Calculated properties

With optPBE-vdW, we obtain for a neutral vacancy on the phosphorus sublattice in W2Fe3P [P6_3/mmc, No. 194] (vs. pure elements, 36 atoms/cell) (remark: doubtful: it includes the strain energy of another functional's geometry) a defect formation energy of 2.91 eV.